Calculated properties

C13Si3 (space group P3m1) by GGA-PBEsol → cell volume V (16 atoms) 115.7 Å³
La1 O4 Ta1 (space group C2/c) by r²SCAN → cell volume V 331.7 Å³, number of atoms in the cell 24
Ge6 Ta1 Zr2 (space group C222) by HSE → cell volume V (18 atoms) 309.1 Å³, volume per atom 17.17 Å³
Ba1 Mo2 O6 Pb1 (space group Fm-3m) by DFT-LDA → cell volume V 496.3 Å³, number of formula units Z 4
Bi2 O8 Ta1 Y1 (space group Immm) by SevenNet-0 (machine-learned potential) → cell volume V (Z = 4) 711.3 Å³
B1 Ba2 Cl1 N2 (space group R-3m) by DFT-LDA → cell volume V (hexagonal axes, Z = 3) 411.8 Å³, volume per atom 22.88 Å³
Cd1 Mg1 S1 Te1 (space group P3m1) by SevenNet-0 (machine-learned potential) → cell volume V (4 atoms) 119.1 Å³
Cd4 Hg1 Se1 Te4 (space group I-4) by PBEsol+D3 → cell volume V (20 atoms) 644.5 Å³
Al1 Ga1 In2 P4 (space group P3m1) by BEEF-vdW → cell volume V 190.0 Å³, number of formula units Z 1, volume per atom 23.75 Å³
RbSi3As3 (space group P2/m) by r²SCAN → cell volume V (Z = 2) 392.0 Å³
Cd1 Mg1 Sb4 (space group F222) by r²SCAN+rVV10 → cell volume V 739.2 Å³, number of atoms in the cell 24
Ba2SrHf3O9 (space group Cmmm) by GGA-PBE → cell volume V (Z = 2) 442.8 Å³
Ti2Cu2SiP (space group P4mm) by r²SCAN → cell volume V (Z = 1) 80.28 Å³
alpha-NbO2 by DFT-LDA → cell volume V 1089 Å³, number of formula units Z 32, volume per atom 11.34 Å³
C1 In1 Ir1 Ni2 (space group P4/mmm) by r²SCAN → cell volume V (5 atoms) 61.90 Å³, volume per atom 12.38 Å³
Au1 Pt5 (space group P4/mmm) by r²SCAN → cell volume V 93.89 Å³, number of atoms in the cell 6